Calculations on CuF6Te (C2/c) with DFT-r2SCAN yield an elastic tensor component C11 of 48.2 GPa, an elastic tensor component C12 of 12.4 GPa, an elastic tensor component C13 of 32.3 GPa, an elastic tensor component C22 of 41.9 GPa, an elastic tensor component C23 of 23.5 GPa and an elastic tensor component C33 of 81.5 GPa.
With DFT-r2SCAN, we obtain for LiVSeS (P63mc) an in-plane (ab) hole effective mass of 1.8 mₑ and a mh* (∥ c) of 20 mₑ.
Calculations on B6H2O13Sr3 (P-1) with DFT-r2SCAN yield a calculated bandgap energy of 5.74 eV.
Calculations on BiNb6Sb (Pm-3) with DFT-r2SCAN yield a distance between nearest niobium atoms of 2.63 angstrom, a shortest Nb–Sb distance of 2.97 angstrom and a shortest Nb–Bi distance of 2.98 angstrom.
Calculations on La2MnN3 (Immm) (at 300 K) with DFT-r2SCAN yield a phonon frequency at 50% of cumulative κ_lat (grain size 100 nm) of 114 cm-1 and a phonon frequency at 90% of cumulative κ_lat (grain size 100 nm) of 319 cm-1.
Calculations on sodium cadmium phosphate (Pnma) (T/K = 600) with DFT-r2SCAN yield a cubic force at classical thermal amplitudes (% of harmonic) of 20, a percent 4-phonon contribution to τ⁻¹ of heat-carrying phonons of 18 and a 100 × κC/(κP + κC) of 32.
With r2SCAN+rVV10, we obtain for amorphous Hf76Si17Al7 oxynitride with 50% N (remark: a learned potential made the glass) a mean Born effective charge of aluminum of 2.96 e, a mean Born effective charge of hafnium of 4.80 e, a mean Born effective charge of nitrogen of -3.09 e, a mean Born effective charge of oxygen of -2.57 e and a mean Born effective charge of silicon of 3.40 e.
With DFT-r2SCAN, we obtain for AsBeKO4 (I-4) a ΔE_hull of 14 meV per atom, a cohesive energy of 4.78 eV atom⁻¹ and a volumetric mass density of 3.19 g/cm^3.
With r2SCAN+rVV10, we obtain for AmFI (P4/nmm) a separation of the two highest valence bands in the VBM spin channel of 0.00 eV.
With r2SCAN+rVV10 with HSE06 band edges, we obtain for a HfB2 (0001)/BaNiO3 (10-10) stack (remark: this method failed a lab check: a barrier's change between two metals on one substrate) a Schottky barrier height for electrons of 0.507 eV and a Schottky barrier height for holes of 2.69 eV.
With DFT-r2SCAN, we obtain for Nb3VC2P2 (P3m1) a PDOS(EF) of niobium 4d orbitals per eV per atom of Nb of 0.48, a PDOS(EF) of vanadium 3d orbitals per eV per atom of V of 0.94, a PDOS(EF) of carbon 2p orbitals per eV per atom of C of 0.083 and a PDOS(EF) of phosphorus 3p orbitals per eV per atom of P of 0.11.
Calculations on AsNaSe2 (R-3m) with DFT-PBEsol yield a lowest optical-branch frequency at the BZ center (negative for an imaginary mode) of 89.31 cm-1, an average ε∞ of 14.32, a mean κ_lat (T = 300 K) of 1.795 W/m·K, a κ_lat ⊥ c at room temperature of 2.113 W/m·K, a κL,c(300 K) of 1.161 W/m·K and a mean κ_lat of the monoisotopic crystal at room temperature of 1.803 W/m·K.
With r2SCAN+U, we obtain for CsLi2CeCl6 (R-3) a separation of the two highest valence bands in the VBM spin channel of 2.27 eV and an energy separation between the spin-up and spin-down valence-band maxima of 2.25 eV.
With DFT-r2SCAN, we obtain for F7Li3Mg2 (Cmc2_1) a Bader partial charge averaged over Li sites of 0.92 e, a Bader partial charge averaged over Mg sites of 1.79 e and a Bader partial charge averaged over F sites of -0.91 e.
Calculations on CSi7 (P-43m) with DFT-r2SCAN yield a mean Si Bader volume of 17.0 Å^3 and a mean C Bader volume of 19.0 Å^3.
With DFT-r2SCAN, we obtain for AlMnRuV (P4mm) an absorption cross section per unit volume of a small sphere in water from 400 to 700 nm of 9.5 μm²/μm³ and an absorption cross section per unit volume of a small sphere in water from 700 to 1350 nm of 3.5 μm²/μm³.